{"compound": "CoTa", "space_group": "Pm-3m", "method": "mBEEF", "remark": "not the ground state", "volume of the conventional unit cell (Z = 1) [Å³]": 28.28, "volume per atom [Å³]": 14.14}
{"compound": "WZrC2", "space_group": "P-6m2", "method": "r2SCAN", "volume of the conventional unit cell (4 atoms) [Å³]": 45.58}
{"compound": "Bi2Zn", "space_group": "P6/mmm", "method": "r2SCAN+D3(BJ)", "volume of the conventional unit cell (3 atoms) [Å³]": 83.97, "volume per atom [Å³]": 27.99}
{"compound": "C6H4ClN3", "space_group": "Fdd2", "method": "rVV10", "volume of the conventional unit cell [Å³]": 2509, "number of formula units Z": 16}
{"compound": "MoHgO4", "space_group": "I41/a", "method": "HSE06", "volume of the conventional unit cell [Å³]": 314.2, "number of formula units Z": 4}
{"compound": "MgCa2TeO6", "space_group": "C2/m", "method": "r2SCAN", "volume of the conventional unit cell [Å³]": 234.2, "number of atoms in the cell": 20, "volume per atom [Å³]": 11.71}
{"compound": "ZrV4W", "space_group": "F-43m", "method": "r2SCAN+rVV10", "volume of the conventional unit cell [Å³]": 361.5, "number of formula units Z": 4, "volume per atom [Å³]": 15.06}
{"compound": "RbHo3Al10C10", "space_group": "P21/m", "method": "r2SCAN", "volume of the conventional unit cell (48 atoms) [Å³]": 630.2, "volume per atom [Å³]": 13.13}
{"compound": "Sn2TiHfS8", "space_group": "P3m1", "method": "r2SCAN+D3(BJ)", "volume of the conventional unit cell [Å³]": 262.2, "number of atoms in the cell": 12, "volume per atom [Å³]": 21.85}
{"compound": "Cu2V3Ta", "space_group": "Amm2", "method": "PBEsol", "volume of the conventional unit cell (12 atoms) [Å³]": 158.6, "volume per atom [Å³]": 13.22}
{"compound": "AsGaS2Te", "space_group": "Imm2", "method": "r2SCAN", "volume of the conventional unit cell (20 atoms) [Å³]": 553.5}
{"compound": "LiO", "space_group": "P-6m2", "method": "r2SCAN", "volume of the conventional unit cell (4 atoms) [Å³]": 32.46}
{"compound": "V2SiSe5", "space_group": "P-1", "method": "r2SCAN+rVV10", "volume of the conventional unit cell (64 atoms) [Å³]": 1564}
{"compound": "rutile SnO2", "space_group": "P42/mnm", "method": "PBE", "volume of the conventional unit cell [Å³]": 77.29, "number of atoms in the cell": 6}
{"compound": "Ni4GeB", "space_group": "P21/m", "method": "r2SCAN", "volume of the conventional unit cell [Å³]": 124.1, "number of atoms in the cell": 12}
{"compound": "Hf12GaC9Bi6", "space_group": "P-31m", "method": "r2SCAN", "volume of the conventional unit cell (28 atoms) [Å³]": 518.0}